{"compound": "Al5P3Se3", "space_group": "Pmm2", "method": "SCAN+rVV10", "unit-cell volume [Å³]": 244.5, "number of formula units Z": 1, "volume per atom [Å³]": 22.23}
{"compound": "SbOCl", "space_group": "Pnma", "method": "r²SCAN+rVV10", "conventional cell volume (Z = 4) [Å³]": 274.8, "volume per atom [Å³]": 22.90}
{"compound": "Sc3BSn", "space_group": "Pm-3m", "method": "PET-MAD-S 1.6 (machine-learned potential)", "volume of the conventional unit cell [Å³]": 100.2, "number of formula units Z": 1}
{"compound": "LaCoGa5", "space_group": "P4/mmm", "method": "HSE03", "unit cell volume [Å³]": 129.6, "number of formula units Z": 1}
{"compound": "AgInSn2", "space_group": "P-6m2", "method": "DFT (PBEsol)", "volume of the conventional unit cell (8 atoms) [Å³]": 201.7}
{"compound": "Ba2Zn3Ga4Al", "space_group": "P-4m2", "method": "DFT (r2SCAN)", "unit cell volume [Å³]": 220.1, "number of formula units Z": 1}
{"compound": "NaPa3O8", "space_group": "Cmmm", "method": "r²SCAN+rVV10", "unit cell volume [Å³]": 313.7, "number of formula units Z": 2, "volume per atom [Å³]": 13.07}
{"compound": "K2BiRuO6", "space_group": "Fm-3m", "method": "TM", "conventional cell volume (Z = 4) [Å³]": 585.3, "volume per atom [Å³]": 14.63}
{"compound": "K2AuCrF6", "space_group": "P-3m1", "method": "r²SCAN+U", "unit cell volume (10 atoms) [Å³]": 177.9}
{"compound": "LuAuSn", "space_group": "F-43m", "method": "MACE-MPA-0 (machine-learned potential)", "cell volume (12 atoms) [Å³]": 292.8}
{"compound": "Nb2Ni3Ga", "space_group": "P63/mmc", "method": "DFT (r2SCAN)", "volume of the unit cell (Z = 2) [Å³]": 160.0}
{"compound": "MgInP2C2", "space_group": "Pmm2", "method": "DFT (PBEsol)", "volume of the unit cell (Z = 1) [Å³]": 99.47}